First-principles data

- Bi2CuPaS6 (space group R3, #146): r2SCAN shifted to the HSE06 gap+SOC RI (long-wavelength limit) 3.12, high-frequency dielectric constant 9.72, RI at 589 nm 3.83, zero-frequency electronic birefringence Δn(0) 0.211, optical birefringence at 589 nm 0.252, E_onset (direct absorption, α = 1/μm) 1.81 eV
- AlGa3Ni4Y2 (space group P-4m2, #115): r²SCAN partial DOS of Y 4d states at E_F per eV and Y atom 0.87, partial DOS of Ni 3d states at E_F per eV and Ni atom 0.60, partial DOS of Ga 4s states at E_F per eV and Ga atom 0.054, partial DOS of Ga 4p states at E_F per eV and Ga atom 0.55, partial DOS of Al 3p states at E_F per eV and Al atom 0.63
- BaO3 (space group Aea2, #41): GW (G0W0 from r2SCAN) calculated energy band gap 5.63 eV
- Al4AsPSb2 (space group R3m, #160): r2SCAN+rVV10 average electron effective mass 0.35 m₀
- O8TeTi3 (space group P1, #1), electron transport: r2SCAN+SOC highest power factor normalised by the relaxation time at 300 K 11 ×10¹⁰ W/(m K² s), highest power factor normalised by the relaxation time at 600 K 16 ×10¹⁰ W/(m K² s), highest power factor normalised by the relaxation time at 900 K 17 ×10¹⁰ W/(m K² s)
- AuPd7Te2 (space group I4/mmm, #139): r²SCAN Fermi-level density of states 0.62 per eV per atom
- Mn3O10Sr4 (space group Cmce, #64), at 300 kelvin: r2SCAN+U lattice contribution to the thermal conductivity parallel to a 2.6 W m-1 K-1, phonon thermal conductivity along b 1.4 W m-1 K-1, phonon thermal conductivity parallel to c 2.0 W m-1 K-1
- Al2As3Ga3N2 (space group R3m, #160): HSE enthalpy of formation -0.23 eV/atom
- Co2NiO4Si (space group Cm, #8): r2SCAN+U m*_DOS (electrons) 0.35 m₀, effective density of states in the conduction band at 300 K 5.2e+18 cm^-3, splitting between the lowest CB and the next like-spin CB 3.88 eV, spin splitting between the conduction band edges 0.89 eV, hole mass 3.2 m₀, density-of-states mass m_d* for holes 3.2 m₀
- Al2BaSe4 (space group I422, #97): r2SCAN+rVV10 average electron effective mass 0.53 m₀
- NbTaWMo (space group Pmmm): r²SCAN lowest ω_opt(Γ) (< 0 if imaginary) 153.0 1/cm, electron-phonon coupling constant λ 0.278, electron mean free path (EMFP) at 300 K 15.12 nm
- IrLa2O2P2Ru (space group P-4m2, #115), neutral ruthenium-on-iridium antisite defect, periodic cell with 32 atoms: PBEsol+DMFT maximum long-time d-shell magnetic moment in the paramagnetic phase 0.075 Bohr magnetons, maximum instantaneous local moment of a d shell 1.443 Bohr magnetons
- Mg3P2 (space group P4_2/nmc, #137): r²SCAN convex hull distance ΔE_hull 24 meV/atom, cohesive energy of the solid 3.18 eV/atom, mass density 2.06 g/cm³ [expt.: Mg3P2 (Ia-3): density = 2.05 g/cm³]
- YAgAl3 (space group I-4m2): r²SCAN mean Bader charge on yttrium atoms 1.60 e, mean Bader charge on silver atoms -1.55 e
- Hf4Sb5Te3 (space group Pmm2, #25): Meep, on r2SCAN wire-grid PER at 365 nm 38.4 dB, wire-grid polarizer transmittance at 365 nm 63 %
- MoPd4Pt4 (space group I4/mmm, #139): r²SCAN ε_1 at 633 nm -23, dielectric loss factor ε″ at 633 nm wavelength 38